First-principles data

compound & symmetry & theory & result \\
\hline
CsRb$_2$Ag$_3$BiSb & R3m, #160 & PBEsol+D3 & unit cell volume (hexagonal axes, Z = 3) 781.5 Å³ \\
CuN$_2$ & R$\bar{3}$m, #166 & r²SCAN+rVV10 & unit cell volume (hexagonal axes, 9 atoms) 79.93 Å³ \\
Ca$_4$Bi$_4$O$_8$IBr$_2$Cl & P1, #1 & r2SCAN & unit cell volume 404.5 Å³; number of formula units Z 1 \\
Hf$_2$TiSeS$_5$ & R$\bar{3}$m, #166 & r2SCAN & unit cell volume (hexagonal axes, 54 atoms) 1247 Å³ \\
Er4BTe3 & Cmmm & r²SCAN+rVV10 & unit cell volume 413.1 Å³; number of atoms in the cell 16; volume per atom 25.82 Å³ \\
MoO$_2$F$_2$ & Cc, #9 & r2SCAN & unit cell volume 916.2 Å³; number of formula units Z 12 \\
Ra2SrRuO6 & Fm-3m & r2SCAN & unit cell volume 642.0 Å³; number of formula units Z 4 \\
HgI$_2$ & Pa$\bar{3}$, #205 & vdW-DF3-opt2 & unit cell volume 514.8 Å³; number of atoms in the cell 12 \\
CaYSi$_2$ & Pmmn, #59 & r2SCAN & unit cell volume 180.7 Å³; number of formula units Z 2; volume per atom 22.59 Å³ \\
Nb2C & Pnma & r²SCAN-L & unit cell volume (12 atoms) 169.2 Å³ \\
La$_2$Ag$_4$InGa & R$\bar{3}$m, #166 & PET-MAD-S 1.6 (machine-learned potential) & unit cell volume (hexagonal axes) 541.7 Å³; number of formula units Z 3 \\
Ca2TlN & Cmcm & r²SCAN+rVV10 & unit cell volume 348.8 Å³; number of formula units Z 4 \\
Ba$_5$SrLa$_2$Cd$_8$ & I4/mmm, #139 & PET-MAD-S 1.6 (machine-learned potential) & unit cell volume 1110 Å³; number of formula units Z 2 \\
FeNi2W & P4/mmm & HSE06 & unit cell volume 45.43 Å³; number of formula units Z 1; volume per atom 11.36 Å³ \\
zinc-blende CdS & - & PBE+D3(BJ) & unit cell volume 202.7 Å³; number of formula units Z 4 \\
Ti3Si2Ge4 & C2 & HISS & unit cell volume (18 atoms) 266.2 Å³ \\
Mg2InAl3O8 & R-3m & r2SCAN & unit cell volume (hexagonal axes) 431.7 Å³; number of formula units Z 3 \\
Sb$_2$SeTe$_2$ & P2/m, #10 & HSE06+D3 & unit cell volume (10 atoms) 305.4 Å³ \\
CuInSnGeAs$_4$ & I$\bar{4}$, #82 & r2SCAN & unit cell volume (Z = 2) 398.2 Å³ \\
HoNiB$_4$ & I4/mmm, #139 & r2SCAN & unit cell volume (Z = 8) 474.2 Å³; volume per atom 9.880 Å³ \\
L12-ordered Pt$_3$Cu & - & optPBE-vdW & unit cell volume (Z = 1) 60.03 Å³ \\
TiGeO$_4$ & C2/m, #12 & HSE06 & unit cell volume 259.8 Å³; number of atoms in the cell 24 \\
ZrTaC$_2$ & R$\bar{3}$m, #166 & PBEsol & unit cell volume (hexagonal axes, 12 atoms) 140.9 Å³ \\
C-type Y$_2$O$_3$ & - & HSEsol & unit cell volume 1162 Å³; number of atoms in the cell 80 \\
Co$_2$P & Pm, #6 & r2SCAN & unit cell volume (9 atoms) 95.49 Å³ \\
VZn2 & I4/mmm & r2SCAN & unit cell volume (6 atoms) 82.92 Å³ \\
Pd$_6$Ge$_2$P & P$\bar{6}$2m, #189 & BEEF-vdW & unit cell volume (Z = 1) 137.7 Å³ \\
V$_3$Ta$_2$WC$_6$ & P4mm, #99 & r2SCAN & unit cell volume (12 atoms) 120.7 Å³ \\
Zn$_2$SnO$_4$ & Pbam, #55 & rigid-ion Morse (force field) & unit cell volume 159.0 Å³; number of formula units Z 2 \\
CaCl2-type CaBr2 & Pnnm & PBEsol & unit cell volume (6 atoms) 191.7 Å³ \\
RuPt & I4$_1$/amd, #141 & PET-OMat-S (machine-learned potential) & unit cell volume 117.0 Å³; number of atoms in the cell 8 \\
Ge$_2$ON$_2$ & Cmc2$_1$, #36 & r2SCAN & unit cell volume 277.4 Å³; number of formula units Z 4; volume per atom 13.87 Å³ \\